Simulation summary

[r2SCANh] In3AsSb2 in P-4m2 (remark: doubtful: the k-mesh, or the interpolation on it, may be too coarse): theoretical smallest direct gap = 0.290 eV
[HSE06] CaC2 in I4/mmm, at 4 GPa: theoretical smallest direct gap = 3.463 eV
[PBEsol] BaGe7P10 in P1, No. 1, using the BaSi7P10 cell parameters: theoretical smallest direct gap = 0.386 eV